[r²SCAN+rVV10] KTl₂Sb (Cmcm, #63): mean Bader atomic volume of potassium = 22.7 Å^3, mean Bader atomic volume of thallium = 36.4 Å^3, mean Bader atomic volume of antimony = 39.3 Å^3
[DFT (r2SCAN)] K₃Zn₂O₄ (C2/c, #15): mean Bader charge on potassium atoms = 0.82 e, mean Bader charge on zinc atoms = 1.25 e, mean Bader charge on oxygen atoms = -1.24 e
[DFT (r2SCAN)] ScMg₁₅ (P6̄m2, #187): unscreened free-carrier plasma energy ħω_p = 4.30 eV, lowest principal unscreened plasma frequency = 3.17 eV, ħω of the lowest plasmon = 11.00 eV, plasmonic FOM (−Re ε/Im ε) at 633 nm = 1.7, solar absorptance of an opaque sample = 16 %, luminous transmittance T_lum for a 10 nm thin film = 23 %
[DFT (r2SCAN)] pentasodium triphosphate (C2/c, #15): bulk/shear modulus ratio = 1.78, vl = 5.35 km/s, transverse acoustic velocity = 3.03 km/s, Debye velocity = 3.37 km/s, characteristic Debye temperature Θ = 428 K, lower limit of lattice thermal conductivity = 1.2 W m-1 K-1
[HSE06 with spin–orbit coupling] AgInTeS (Cc), holes: Seebeck coefficient S at T = 300 K and doping concentration 1e+18 cm⁻³ = 412 μV/K, Seebeck coefficient S at T = 300 K and doping concentration 1e+19 cm⁻³ = 229 μV/K, Seebeck coefficient S at T = 300 K and doping concentration 1e+20 cm⁻³ = 114 μV/K, Seebeck coefficient S at T = 300 K and doping concentration 1e+21 cm⁻³ = 57 μV/K
[a learned potential, quasi-harmonic to first order, on a structure that the potential relaxed and DFT didn't] CaNi₂Ge₂ (I4/mmm, #139): αL (directional avg., 300 K, ML potential) = 14.3 ppm/°C, mean Grüneisen constant at 300 K using a machine-learned force field = 1.69, thermal pressure coefficient at 300 K from a machine-learning potential = 4.00 MPa/K, MLIP-predicted coefficient of thermal expansion αa at 300 K = 22.1 ppm/°C, coefficient of thermal expansion in the b direction at 300 K calculated with a machine learning interatomic potential = 22.1 ppm/°C, thermal expansion coefficient along the c axis at 300 K from a machine-learned potential = -1.1 ppm/°C
[DFT (r2SCAN)] Sc₂Co₂Sn (Immm, #71): EFG tensor eigenvalue Vzz for Sc = -1.78 ×10²¹ V/m², scandium electric field gradient (EFG) asymmetry parameter = 0.92, Sc NQCC (absolute value) = 9.48 MHz, Sc NQR frequency ν_NQR (highest line) = 1.85 MHz, EFG tensor eigenvalue Vzz for Co = 2.73 ×10²¹ V/m², cobalt electric field gradient (EFG) asymmetry parameter = 0.59
[r²SCAN+U] BaV3O8 (P21/m): Δa/a0 in percent at a ΔV/V0 of 1% = 0.32, percentage b-axis strain at 1% volumetric strain = 0.12, percent change in lattice parameter c per 1% change in volume = 0.58
[HSE06 with spin–orbit coupling] lithium trititanate (P2₁/m, #11), conduction electrons: Seebeck coefficient S at T = 300 K and doping concentration 1e+18 cm⁻³ = -663 μV/K, Seebeck coefficient S at T = 300 K and doping concentration 1e+19 cm⁻³ = -464 μV/K, Seebeck coefficient S at T = 300 K and doping concentration 1e+20 cm⁻³ = -266 μV/K, Seebeck coefficient S at T = 300 K and doping concentration 1e+21 cm⁻³ = -84 μV/K
[r²SCAN+SOC] In3Ga2Te5 (I4/mmm), (110) surface, 6.1 Å film (remark: doubtful: the k-mesh, or the interpolation on it, may be too coarse): DOS near EF (about ±0.2 eV) = 0.350 states/eV per atom
[DFT (r2SCAN)] As-doped Y₃Si₅(0001)/Si(111) interface (As on Si site), at a coverage of 1.3 × 10¹⁴ atoms cm⁻² (remark: a lone dopant may differ; an idealized interface; this method failed its lab check): energy difference ΔE (Si site in the bulk-like region of Y₃Si₅ minus main interfacial site) = -0.59 eV
[DFT (PBEsol)] La₂Nb₂O₅S₂ (I4/mmm, #139), N atom occupying an O lattice site (4-fold site), 10% N-doped: DOS near EF (about ±0.4 eV) = 0.314 states/eV per atom